CaBi2O6 (P-31m)
functional: r2SCAN
unit cell volume (Z = 1): 132.6 Å³

O8RbU2Y (#166)
functional: r2SCAN
unit cell volume (hexagonal axes, Z = 3): 508.7 Å³

γ-MoNi3
functional: r2SCAN
unit cell volume: 92.32 Å³
number of atoms in the cell: 8

AsCuGe (#216)
functional: r2SCAN
unit cell volume: 211.4 Å³
number of formula units Z: 4

O3ScTi (#167)
functional: MACE-MPA-0 (machine-learned potential)
unit cell volume (hexagonal axes, 30 atoms): 328.4 Å³

lanthanum sulfide iodide (#63)
functional: PBE
unit cell volume (12 atoms): 558.5 Å³

WTa4Nb2 (Cm)
functional: r2SCAN
unit cell volume (Z = 2): 247.9 Å³

C6H5ClN2 (#2)
functional: r2SCAN+D3(BJ)
unit cell volume: 316.5 Å³
number of atoms in the cell: 28